DFT results

compound, symmetry, method, result
RbK₃Ga₄H₄, "Pm, #6", SevenNet-l3i5+D3(BJ) (machine-learned potential), unit-cell volume 260.8 Å³; number of formula units Z 1
BaMgAsH, "P4/nmm, #129", LDA, unit-cell volume 172.2 Å³; number of atoms in the cell 8
HgScOSe, C2/m, LDA, unit-cell volume (Z = 4) 285.6 Å³; volume per atom 17.85 Å³
Cs₂Li₄UO₆, "P3̄m1, #164", r2SCAN, unit-cell volume (13 atoms) 191.9 Å³
NiCu₂In₄, "R3̄m, #166", PBEsol, "unit-cell volume (hexagonal axes, 21 atoms) 396.6 Å³"
MnBO₃, "C2/c, #15", HSE06, unit-cell volume (Z = 4) 181.8 Å³; volume per atom 9.090 Å³
RuInPb, "Imma, #74", HSE06, unit-cell volume 266.8 Å³; number of atoms in the cell 12; volume per atom 22.23 Å³
Na₃Sn₂ClF₆, "R3̄c, #167", vdW-DF3-opt2, unit-cell volume (hexagonal axes) 1222 Å³; number of formula units Z 6